Computed values

* Ta2Re4W in C2/m: r2SCAN+SOC unit cell volume (14 atoms) 220.5 Å³
* ordered Ge1.5Si1.5N4 in Cc, No. 9: revPBE0 unit-cell volume 642.6 Å³, number of atoms in the cell 56
* GePb3C3Sn in P3m1, No. 156: DFT-PBEsol volume of the conventional unit cell 165.4 Å³, number of atoms in the cell 8, volume per atom 20.67 Å³
* CuSi2 in Fm-3m: DFT-r2SCAN cell volume V 176.6 Å³, number of formula units Z 4
* ordered ZnSe0.4Te0.6 in R3m, No. 160: optB88-vdW cell volume V (hexagonal axes) 807.7 Å³, number of atoms in the cell 30
* PbK4O4 in P-1, No. 2: DFT-PBE unit cell volume (Z = 2) 406.3 Å³
* LaIr2 in Fd-3m: DFT-r2SCAN conventional cell volume 457.0 Å³, number of formula units Z 8
* Ga4AsSb3 in Fmm2, No. 42: DFT-PBE unit cell volume 907.4 Å³, number of formula units Z 4
* C20H20Cl4I2N4 in P-1: r2SCAN+rVV10 unit-cell volume 569.5 Å³, number of formula units Z 1
* CoMnHf2 in P4/mmm, No. 123: DFT-r2SCAN unit cell volume (4 atoms) 62.44 Å³, volume per atom 15.61 Å³
* BiPb8 in I4/mmm, No. 139: DFT-r2SCAN volume of the unit cell (18 atoms) 563.9 Å³
* MoP in Cmcm: TM unit cell volume (8 atoms) 109.8 Å³
* Tl2YCsI6 in R3, No. 146: DFT-PBEsol volume of the conventional unit cell (hexagonal axes, Z = 3) 1426 Å³
* RuTi3 in Immm, No. 71: rVV10 conventional cell volume (8 atoms) 127.4 Å³
* tetragonal SrTiO3 in I4/mcm: DFT-r2SCAN unit-cell volume (20 atoms) 238.3 Å³
* Al2Ga3P3Se3 in Pm: DFT (LDA) cell volume V 238.6 Å³, number of atoms in the cell 11
* BeSO4 in I-4: r2SCAN+D3 unit cell volume (Z = 2) 136.0 Å³
* MoNbS3 in P21/m, No. 11: GFN1-xTB (tight binding) volume of the conventional unit cell (Z = 2) 171.7 Å³
* In3Ir in Pnma, No. 62: DFT-r2SCAN unit cell volume (16 atoms) 334.4 Å³
* MgS in C2/m, No. 12: rVV10 unit cell volume 190.8 Å³, number of atoms in the cell 8, volume per atom 23.85 Å³
* ScGe2SbTe5 in P3m1, No. 156: rev-vdW-DF2 cell volume (Z = 1) 263.5 Å³
* L10 ZnNi: SevenNet-0 (machine-learned potential) unit cell volume (2 atoms) 24.13 Å³
* Zr3CuS in Cmcm: DFT-r2SCAN cell volume V (20 atoms) 384.2 Å³
* G-phase Ni16Ti6Si7: r2SCAN+rVV10 unit cell volume (116 atoms) 1353 Å³, volume per atom 11.66 Å³